Simulation summary

Within PBE+D3(BJ), a two-dimensional (2D) nanosheet of BiI2S2Sb in Pmc21, #26 (2L) is found to have a cleavage energy E_cl of 0.60 J/m2.
Within PBE+D3(BJ), a two-dimensional (2D) nanosheet of Se8TaZr3 in P2/m, #10 (2L) is found to have a cleavage energy E_cl of 0.52 J/m2.
Within SevenNet-l3i5+D3(BJ) (machine-learned potential), a sheet of rhombohedral Bi2Se3 in R-3m (1 layer) is found to have a cleavage energy E_cl of 0.39 J/m2.
A two-dimensional (2D) nanosheet of red mercury diiodide (5L) was studied in PBE+D3(BJ), where its cleavage energy E_cl equals 0.24 J/m2.
A two-dimensional (2D) nanosheet of AlTe4V in P2/m, #10 (2L) was studied in PBE+D3(BJ), where its cleavage energy E_cl equals 0.58 J/m2.
Within optB88-vdW, a two-dimensional (2D) nanosheet of Pt3S2Se4 in R3, #146 (2L) is found to have a cleavage energy E_cl of 0.46 J/m2.
Within PBE+D3(BJ), a two-dimensional (2D) nanosheet of 2H-stannic sulfide in P-3m1, #164 (3L) is found to have a cleavage energy E_cl of 0.33 J/m2.
A two-dimensional (2D) nanosheet of I2O6Zn in P3, #143 (2L) was studied in SevenNet-l3i5+D3(BJ) (machine-learned potential), where its cleavage energy E_cl equals 0.89 J/m2.
Within PBE+D4, a two-dimensional (2D) nanosheet of BiSbSeTe2 in C2/m, #12 (2L) is found to have a cleavage energy E_cl of 0.44 J/m2.
A two-dimensional (2D) nanosheet of α-hafnium nitride bromide (3L) was studied in PET-OMAD-S+D3(BJ) (machine-learned potential), where its cleavage energy E_cl equals 0.41 J/m2.
Within SevenNet-0+D3(BJ) (machine-learned potential), a two-dimensional (2D) nanosheet of rhombohedral antimony(III) iodide (2L) is found to have a cleavage energy E_cl of 0.21 J/m2.
A sheet of hexagonal GaTe in P63/mmc (2 layers) was studied in PBE+D3, where its cleavage energy E_cl equals 0.28 J/m2.
A two-dimensional (2D) nanosheet of Hf2Se6Ti in C2/m, #12 (2L) was studied in PBE+D3(BJ), where its cleavage energy E_cl equals 0.48 J/m2.
A two-dimensional (2D) nanosheet of beta-anhydrous magnesium chloride (4L) was studied in PBE+D3(BJ), where its cleavage energy E_cl equals 0.21 J/m2.
Within PBE+D3(BJ), a two-dimensional (2D) nanosheet of NbSTe in R3m, #160 (4L) is found to have a cleavage energy E_cl of 0.64 J/m2.
Within PBE+D3(BJ), a two-dimensional (2D) nanosheet of S4TaW in Cm, #8 (2L) is found to have a cleavage energy E_cl of 0.62 J/m2.
A two-dimensional (2D) nanosheet of shcherbinaite (vanadia) (layer count 1) was studied in PBE+D3(BJ), where its cleavage energy E_cl equals 0.40 J/m2.
Within PET-OMat-S+D3(BJ) (machine-learned potential), a two-dimensional (2D) nanosheet of CdCl2 (cadmium dichloride) in R-3m, #166 (layer count 1) is found to have a cleavage energy E_cl of 0.19 J/m2.
Within PET-OMat-S+D3(BJ) (machine-learned potential), a two-dimensional (2D) nanosheet of I2Te2Th in C2/m, #12 (3L) is found to have a cleavage energy E_cl of 0.30 J/m2.
Within rev-vdW-DF2, a two-dimensional (2D) nanosheet of Ge4SSeTe2 in Pm, #6 (2L) is found to have a cleavage energy E_cl of 0.52 J/m2.
Within rev-vdW-DF2, a two-dimensional (2D) nanosheet of Ge5S3Se5Sn3 in Pm, #6 (2L) (remark: doubtful) is found to have a cleavage energy E_cl of 0.45 J/m2.
A sheet of Ga2TeSe in P3m1 (2 layers) was studied in PBE+D3(BJ), where its cleavage energy E_cl equals 0.32 J/m2.
A two-dimensional (2D) nanosheet of S4SnV in P2/m, #10 (layer count 1) was studied in PBE+D3(BJ), where its cleavage energy E_cl equals 0.44 J/m2.
Within r2SCAN+D3(BJ), a two-dimensional (2D) nanosheet of GeSSe in P3m1, #156 (3L) is found to have a cleavage energy E_cl of 0.34 J/m2.